DFT results

1. monoclinic Y7Ni8TiOF39 (P2): r²SCAN+U magnetic moment 0.00 μB/formula unit